Within PBE, TiSi3O8 (C2/m) is found to have a unit cell volume (Z = 2) of 210.1 Å³.
Hf3O8Sn (Amm2) was studied in PET-OMAD-S (machine-learned potential), where its unit cell volume (Z = 2) equals 265.5 Å³.
Within r2SCAN+rVV10, KTa3O8 (Cmcm) is found to have a unit cell volume (Z = 4) of 714.2 Å³.
Within r2SCAN+SOC, Ta2NbIr (P4/mmm) is found to have a unit cell volume of 67.23 Å³ and a number of formula units Z of 1.
Within PBEsol, TlRuCrO6 (P312) (remark: doubtful) is found to have a unit cell volume of 105.4 Å³ and a number of atoms in the cell of 9.
Cd2Zn2SeTe3 (P3m1) was studied in Stillinger-Weber (force field), where its unit cell volume equals 235.5 Å³ and its number of atoms in the cell equals 8.
LaLi2NaP2 (P-3m1) was studied in r2SCAN, where its unit cell volume (6 atoms) equals 115.1 Å³.
CaO6Si2Zn clinopyroxene was studied in PBEsol, where its unit cell volume (Z = 4) equals 443.3 Å³ and its volume per atom equals 11.08 Å³.
Within r2SCAN, Ge2Ir3Li (Pnma) is found to have a unit cell volume of 361.9 Å³, a number of formula units Z of 4 and a volume per atom of 15.08 Å³.
Co2SiGe3 (Pn-3m) was studied in r2SCAN, where its unit cell volume equals 168.5 Å³ and its number of formula units Z equals 2.
PdRhScY (F-43m) was studied in r2SCAN, where its unit cell volume equals 303.2 Å³ and its number of atoms in the cell equals 16.
ordered AlAs0.5P0.5 (P3m1) was studied in r2SCAN, where its unit cell volume (4 atoms) equals 86.76 Å³.
Ga3Rb (I-4m2) was studied in r2SCAN+rVV10, where its unit cell volume equals 581.0 Å³ and its number of formula units Z equals 6.
BaZrAl6 (P4/mmm) was studied in PBEsol, where its unit cell volume equals 161.1 Å³ and its number of formula units Z equals 1.
Within r2SCAN+rVV10, CuI (Cmcm) is found to have a unit cell volume of 227.8 Å³ and a number of atoms in the cell of 8.
AuOTi2 (Cmcm) was studied in r2SCAN, where its unit cell volume equals 212.8 Å³, its number of atoms in the cell equals 16 and its volume per atom equals 13.30 Å³.